MnGa$_{2}$O$_{4}$ (C2/m), (010) face, 4.5 Å slab
functional: HISS
remark: not the ground state; doubtful: it includes the strain energy of another functional's geometry
E$_{surf}$: 1.47 J/m²

InAl$_{2}$P$_{2}$Sb (I-4m2), (100) face, 8.2 Å slab
functional: HSE06
E$_{surf}$: 0.68 J/m²

double perovskite LiBa$_{2}$ReO$_{6}$, (111) face
functional: r²SCAN+rVV10
remark: may be polar
E$_{surf}$: 1.02 J/m²

Cd$_{2}$ZnBe$_{7}$Te$_{10}$ (P-4m2), (201) face
functional: r²SCAN+rVV10
remark: may be polar
E$_{surf}$: 0.52 J/m²

FeRhPd (P4/nmm), (100) face, 6.7 Å slab
functional: PBEsol
E$_{surf}$: 2.37 J/m²

ZnSnAsP (I2$_{1}$2$_{1}$2$_{1}$), (121) face
functional: r²SCAN
E$_{surf}$: 0.77 J/m²

CdMnGeO$_{4}$ (Pnma), (121) face
functional: r²SCAN+U+rVV10
E$_{surf}$: 1.21 J/m²

Ca2BN2F (Pnma), (210) surface
functional: r²SCAN
E$_{surf}$: 0.67 J/m²

Ni$_{3}$Be$_{4}$Si$_{2}$ (R3m), (11-20) face, spin-restricted
functional: PBEsol
E$_{surf}$: 2.06 J/m²

TiCoAl$_{4}$ (Amm2), (010) face, 5.9 Å slab
functional: r²SCAN
E$_{surf}$: 1.75 J/m²

Mn$_{2}$Ge$_{3}$O$_{8}$ (C2/m), (100) face
functional: r²SCAN
E$_{surf}$: 0.80 J/m²

SrZn$_{2}$Sb$_{2}$ (P-3m1), (01-13) face
functional: r²SCAN
E$_{surf}$: 0.47 J/m²

TiNbRu$_{2}$ (Pm-3m), (211) face
functional: r²SCAN
E$_{surf}$: 2.52 J/m²

Pt$_{2}$Si$_{3}$ (P6$_{3}$/mmc), (0001) face
functional: r²SCAN
E$_{surf}$: 1.29 J/m²

CaZrP (P4/nmm), (100) face, 14.4 Å slab
functional: HSE06
remark: doubtful: it includes the strain energy of another functional's geometry
E$_{surf}$: 1.24 J/m²

Na2LiBa4AgTe4F4 (P-4m2), (104) surface
functional: r²SCAN+rVV10
E$_{surf}$: 0.49 J/m²

Y12Ni6Pb (Im-3), (310) surface, no spin
functional: PBEsol
E$_{surf}$: 1.28 J/m²

AgMg$_{2}$InS$_{4}$ (Cm), (11-1) face
functional: r²SCAN
E$_{surf}$: 0.51 J/m²

Na$_{2}$HgSiTe$_{4}$ (I-42m), (100) face
functional: r²SCAN+rVV10
E$_{surf}$: 0.28 J/m²

Pb$_{2}$SnS$_{2}$Te (P-3m1), (10-10) face, 14.8 Å slab
functional: PBEsol
E$_{surf}$: 0.34 J/m²

La$_{3}$Ag$_{3}$Bi$_{4}$ (I-43d), (211) face
functional: r²SCAN
remark: may be polar
E$_{surf}$: 0.87 J/m²

NbFe$_{4}$Pt$_{5}$ (P4/mmm), (101) face, 10.8 Å slab
functional: PBEsol
E$_{surf}$: 2.48 J/m²

FeCo$_{6}$ (R-3), (21-31) face
functional: r²SCAN
E$_{surf}$: 2.43 J/m²

LaFe$_{2}$PN (Cmcm), (100) face, 5.6 Å slab
functional: r²SCAN
E$_{surf}$: 1.85 J/m²

Mn$_{2}$CrS$_{3}$ (Ibam), (021) face
functional: r²SCAN
E$_{surf}$: 0.55 J/m²

VAu (P21/m), (010) surface, 8.2 Å film
functional: r²SCAN
E$_{surf}$: 1.36 J/m²

WN2 (Fd-3m), (311) surface, ending in half a plane of N over W
functional: r²SCAN
E$_{surf}$: 1.53 J/m²

Al$_{3}$VO$_{7}$ (C2), (010) face
functional: r²SCAN
remark: may be polar
E$_{surf}$: 1.26 J/m²

Zr4CoPt (I422), (100) surface, 9.7 Å film
functional: PBEsol
E$_{surf}$: 2.03 J/m²

CdInAsS (R3m), (01-18) face
functional: r²SCAN+rVV10
E$_{surf}$: 0.63 J/m²

LaTh3Cr8Si8 (P4/mmm), (001) surface
functional: PBEsol
E$_{surf}$: 1.93 J/m²

Zr$_{9}$S$_{2}$ (P2$_{1}$/c), (011) face
functional: r²SCAN
E$_{surf}$: 1.59 J/m²